Cs2UO2F4 (C2/m)
functional: r2SCAN
per-atom electron population of the occupied O(2p) states: 4.5
centroid of the occupied O 2p PDOS (E_VBM = 0): -1.74 eV
per-atom electron population of the occupied F(2p) states: 5.5
centroid of the occupied F 2p PDOS (E_VBM = 0): -2.38 eV